Calculated properties

TiSiC2 (space group R3m) was studied in rev-vdW-DF2, where its unit-cell volume (hexagonal axes, 12 atoms) equals 141.4 Å³.

Cu2 Sr1 (space group No. 227) was studied in optB86b-vdW, where its volume of the conventional unit cell equals 462.4 Å³ and its number of atoms in the cell equals 24.

Mn1 O4 Sc2 (space group No. 74) was studied in r2SCAN, where its unit cell volume equals 342.7 Å³ and its number of formula units Z equals 4.

Al1 Cu1 Ga2 La1 (space group No. 119) was studied in LDA, where its cell volume equals 181.6 Å³ and its number of atoms in the cell equals 10.

Fe2 Ge1 La1 (space group No. 194) was studied in r2SCAN, where its unit cell volume equals 158.0 Å³ and its number of formula units Z equals 2.

Within MACE-MPA-0 (machine-learned potential), ordered In0.5Al0.5As0.5Sb0.5 (space group No. 25) is found to have a cell volume of 233.4 Å³, a number of atoms in the cell of 8 and a volume per atom of 29.17 Å³.

wurtzite MgS (space group No. 186) was studied in LDA, where its unit-cell volume (Z = 2) equals 87.75 Å³.

Cu1 Lu1 S3 Sr1 (space group No. 63) was studied in r2SCAN, where its volume of the unit cell equals 506.6 Å³ and its number of formula units Z equals 4.